Calculated properties

Br8Na6V in Fm-3m
functional: r2SCAN+U+rVV10
nearest neighbours (V–Br): 2.69 Å
nearest neighbours (Na–Br): 2.92 Å

Ra2LuCmO6 in Fm-3m
functional: DFT (r2SCAN)
nearest neighbours (Cm–O): 2.17 Å
nearest neighbours (Lu–O): 2.19 Å
nearest neighbours (Ra–O): 3.08 Å

InPdZn2 in P63/mmc
functional: DFT (r2SCAN)
nearest neighbours (Pd–Zn): 2.57 Å
nearest neighbours (Pd–In): 2.60 Å

PdS2Sc6Se3 in C2/m
functional: DFT (r2SCAN)
nearest neighbours (Sc–S): 2.59 Å
nearest neighbours (Pd–Sc): 2.63 Å
nearest neighbours (Sc–Se): 2.70 Å

Mg2Au2Ga in P4/mbm
functional: DFT (r2SCAN)
nearest neighbours (Mg–Au): 2.71 Å
nearest neighbours (Au–Ga): 2.74 Å

Nb6Ta2V in P-1
functional: DFT (r2SCAN)
nearest neighbours (Nb–Nb): 2.79 Å
nearest neighbours (Nb–V): 2.80 Å
nearest neighbours (Ta–Nb): 2.84 Å

Ag2In5 in I4/mmm
functional: DFT (r2SCAN)
nearest neighbours (Ag–Ag): 2.85 Å
nearest neighbours (Ag–In): 2.97 Å
nearest neighbours (In–In): 3.29 Å

Ca2PPt in Amm2
functional: DFT (r2SCAN)
nearest neighbours (Pt–P): 2.40 Å
nearest neighbours (Ca–P): 2.90 Å
nearest neighbours (Ca–Pt): 2.91 Å

In5SnSr2 in I4mm
functional: DFT (r2SCAN)
nearest neighbours (In–In): 2.99 Å
nearest neighbours (In–Sn): 3.08 Å
nearest neighbours (Sr–Sn): 3.44 Å

MoTi5Zn4 in P4/mmm
functional: DFT (r2SCAN)
nearest neighbours (Ti–Mo): 2.69 Å
nearest neighbours (Ti–Zn): 2.72 Å

C2Eu in C2/c
functional: DFT (r2SCAN)
nearest neighbours (C–C): 1.26 Å
nearest neighbours (Eu–C): 2.61 Å

As4W3 in C2/m
functional: DFT (r2SCAN)
nearest neighbours (W–As): 2.51 Å

CoO2 in C2/m
functional: r2SCAN+U
nearest neighbours (Co–O): 1.80 Å

Al2Pd2ScZn in P-3m1
functional: DFT (r2SCAN)
nearest neighbours (Pd–Al): 2.51 Å
nearest neighbours (Zn–Al): 2.80 Å
nearest neighbours (Sc–Zn): 2.92 Å

Cs4NaO12U3 in Im-3m
functional: DFT (r2SCAN)
nearest neighbours (U–O): 1.88 Å
nearest neighbours (Na–O): 2.57 Å
nearest neighbours (Cs–O): 3.15 Å

La5Mg8Si8 in C2/m
functional: DFT (r2SCAN)
nearest neighbours (Si–Si): 2.42 Å
nearest neighbours (Mg–Si): 2.62 Å
nearest neighbours (La–Si): 3.08 Å